Simulation summary

formula; space group; method; result
Ga2Ca2GeO7; P21; r²SCAN; unit cell volume (Z = 2) 323.3 Å³
Pt6Ge2Si; P-62m; LDA; unit cell volume (9 atoms) 132.4 Å³
Au3Pd4Ta2; C2/m; PET-OMat-S (machine-learned potential); unit cell volume (18 atoms) 293.8 Å³
La3S4; R-3m; rVV10; "unit cell volume (hexagonal axes) 602.5 Å³; number of formula units Z 3; volume per atom 28.69 Å³"
In2TlMn3Ti6; Cmmm; HISS+SOC; "unit cell volume (Z = 2) 378.3 Å³; volume per atom 15.76 Å³"
Fe3CoBa4O11; I4mm; r²SCAN; unit cell volume (38 atoms) 499.7 Å³
Zn4CuMn3; Im-3m; PET-OMat-S (machine-learned potential); "unit cell volume 216.3 Å³; number of formula units Z 2; volume per atom 13.52 Å³"
V6Pb2BaO18; C2; N12; unit cell volume (54 atoms) 818.1 Å³